Computed values

Crystal & Space group & Theory & Remark & Result \\
\hline
Cr2Mn3Al & P4/mmm & optB88-vdW & - & near-Fermi-level density of states (DOS, window half-width ≈ 0.2 eV) 0.664 states/eV per atom \\
Cs$_{3}$AuF$_{2}$ & Pmc2$_{1}$ & r2SCAN+rVV10 & - & effective electron mass in the a direction 0.24 m_e; m$_{e}$* along c 0.92 m_e; electron m* (∥ b) 18 m_e \\
BaPd3Ge & Imma & DFT (r2SCAN) & metallic, and in good metals electrons carry most of the heat & B/G 3.19; speed of longitudinal sound waves 3.89 km/s; transverse sound velocity 1.83 km/s; Debye sound velocity v$_{D}$ 2.06 km/s; characteristic Debye temperature Θ 219 K; minimum lattice thermal conductivity 0.54 W/m·K \\
C14H9Cl2N3O3S & P-1 & r2SCAN+rVV10 shifted to the HSE06 gap & - & calculated offset of the absorption onset above the band gap 0.05 eV; E$_{onset}$ (direct absorption, α = 10/μm) 2.96 eV; direct optical absorption coefficient α at λ = 589 nm 0.00 per μm; photovoltaic efficiency limit of a 0.5 μm film from direct optical transitions 10.3 % \\
SrSiAs$_{2}$ & I-42d & HISS & - & calculated band gap 1.77 eV \\
Y3Pt2 & R-3 & DFT (r2SCAN) & - & bare intraband plasma frequency ħω_p 1.84 eV; lowest unscreened intraband plasma energy over electric-field directions 1.75 eV; lowest plasmon frequency 12.09 eV; −ε′/ε″ (633 nm) 0.25; α$_{s}$ (opaque sample) 42 %; visible transmittance T$_{vis}$ at a film thickness of 10 nm 32 % \\
a-Sn$_{0.62}$In$_{0.21}$Al$_{0.17}$O$_{1.81}$ & - & r2SCAN+rVV10 & a learned potential made the glass & dens. 6.271 g/cc; Young's modulus E 131.942 GPa; mean number of nearest neighbours around a cation 5.694; average bond distance 2.056 Å; formation energy -1.979 eV/atom \\
BaNd$_{2}$Sc$_{2}$O$_{7}$ & P4$_{2}$/mnm & DFT (r2SCAN) & - & mean force-constant self-term for Ba 101 N/m; mean force-constant self-term for Nd 214 N/m; mean force-constant self-term for Sc 282 N/m; mean force-constant self-term for O 153 N/m \\